Computed values

a cubic ScSb (100)/hexagonal InN (11-20) junction was studied in r²SCAN+rVV10, where its minimum distance across the interface d_min equals 2.06 angstrom and its interface dipole equals -0.0671 eV.
Within LDA, MoWFe2Pt4 (P4/mmm) (1 + 1 superlattice) is found to have a ΔHf of -0.24 eV atom⁻¹.
Within r²SCAN, NaPuMo2O8 (I-4) is found to have an energy above the convex hull of 0.0 meV per atom, an energy of cohesion of 5.73 eV atom⁻¹, a mass density of 6.15 g/cc and a ΔHf (incl. SOC) of -2.525 eV atom⁻¹.
The Mo 3d core level of MoAl5 (P6322) (reference: molybdenum, in space group 229) was studied in r²SCAN, where its binding energy relative to the Fermi level equals 227.13 eV, its core-level shift equals -0.77 eV, its initial-state contribution to the core-level shift equals -0.66 eV and its final-state relaxation component of ΔBE equals -0.11 eV.
Within r²SCAN, Sc2ZrCo2 (C2/c) is found to have a ΔHf of -0.12 eV atom⁻¹.
Within r²SCAN, Cu2PdF6 (C2/c) is found to have a second-order elastic constant C11 of 73.8 GPa, a second-order elastic constant C12 of 41.0 GPa, a second-order elastic constant C13 of 31.0 GPa, a second-order elastic constant C22 of 61.0 GPa, a second-order elastic constant C23 of 15.4 GPa and a second-order elastic constant C33 of 28.5 GPa.
Within r²SCAN, the (001) surface of ordered BeGeAs0.5P1.5 (C2) (half a layer of As termination above Be, from the bulk band edges) is found to have a CBM depth below vacuum of 3.82 eV.
Within r²SCAN, Y3Ni4Zn7 (C2/m) is found to have a real part of the dielectric constant at a wavelength of 633 nm of -7.1 and a dielectric loss factor ε″ at 633 nm wavelength of 19.
Within r²SCAN+rVV10, LaIn3Bi2 (C2/c) is found to have a density of states at the Fermi level with spin-orbit coupling of 0.49 per eV per atom.
Within r²SCAN, Sc2HfP (Cmcm) is found to have a mean atomic volume of 19.7 Å³/atom.
Electrons in Ca2Zr3O8 (C2/m) was studied in r²SCAN with spin–orbit coupling, where its peak τ-scaled power factor σS²/τ at 300 K equals 5.7 ×10¹⁰ W/(m K² s), its peak τ-scaled power factor σS²/τ at 600 K equals 17 ×10¹⁰ W/(m K² s) and its peak τ-scaled power factor σS²/τ at 900 K equals 31 ×10¹⁰ W/(m K² s).
Within r²SCAN, Gd3Mg3AuTl2 (P-62m) is found to have a Gd spin moment magnitude (with SOC) of 7.15 μ_B.
SnF4 (I41/amd) was studied in r²SCAN, where its bulk modulus equals 82 GPa.
orthorhombic CaBi2Nb2O9 was studied in r²SCAN, where its depth of the in-gap state of the self-trapped hole equals 1.23 eV and its self-trapping energy of the hole polaron equals 0.45 eV.
The (31-2) surface of La5AgTe4 (C2/m) was studied in r²SCAN, where its work function Φ equals 2.84 eV.
Within r²SCAN+rVV10, PtSnF6 (C2/m) is found to have a number of electrons in occupied 5d states per Pt atom of 8.3, a Pt 5d-band center vs. VBM (occupied states) of -1.03 eV, a number of electrons in occupied 5s states per Sn atom of 0.5, a Sn 5s-band center vs. VBM (occupied states) of -8.36 eV, a number of electrons in occupied 5p states per Sn atom of 0.7 and a Sn 5p-band center vs. VBM (occupied states) of -6.04 eV.
Within r²SCAN, Ba2CuSi2O7 (P-421m) is found to have an electron effective mass for density of states calculations of 26 m₀, a CB effective density of states at 300 K of 3.4e+21 cm^-3, a CB1–CB2 separation within the CBM spin channel of 2.51 eV, an effective hole mass of 4.7 m₀, an effective hole mass for density of states calculations of 9.0 m₀ and an effective density of states at the valence band edge at 300 K of 6.8e+20 cm^-3.
Se-site N in Ba2OSe (Pmn21) (in the growth that favours it most) was studied in r²SCAN+rVV10 with HSE06 band edges, where its midgap formation energy equals 1.08 eV.
Within r²SCAN, YCuMgSe3 (Cmcm) is found to have an energy above the convex hull of 104 meV per atom, an energy of cohesion of 4.23 eV atom⁻¹ and a mass density of 5.23 g/cc.
Within r²SCAN, Au4Ga3Bi3 (P3m1) is found to have a mean atomic volume of 23.5 Å³/atom.
As4Se2S3 (C2/c) was studied in r²SCAN+rVV10 (remark: elastically unstable), where its second-order elastic constant C11 equals 64.3 GPa, its second-order elastic constant C12 equals 1.0 GPa, its second-order elastic constant C13 equals 10.5 GPa, its second-order elastic constant C22 equals 37.0 GPa, its second-order elastic constant C23 equals 9.4 GPa and its second-order elastic constant C33 equals 35.3 GPa.
Within GGA-PBEsol, CuSnO2 (P63/mmc) is found to have an elastic-constant Debye temperature TD of 348.6 K.
Within r²SCAN+U, Ba3MnTi2O9 (P63mc) (at 300 K) is found to have a frequency at 50% cumulative lattice thermal conductivity for 100 nm grains of 67 cm-1 and a frequency at 90% cumulative lattice thermal conductivity for 100 nm grains of 255 cm-1.
Within r²SCANh, ordered Ga0.75Al0.25P (I-42m) is found to have a calculated bandgap of 2.36 eV.